{"formula": "cubic ordered Hg0.125Cd0.875Te", "sg": "F-43m", "case": "(100)-oriented surface, top layer half a plane of Cd, then 4 Te, from the bulk band edges", "xc": "HSE06", "surface ionisation energy [eV]": 5.5}
{"formula": "monoclinic La2ScAlS6", "sg": "P21/c", "case": "(10-1)-oriented surface, top layer S, then S and S, from the bulk band edges", "xc": "HSE06", "surface ionisation energy [eV]": 6.3}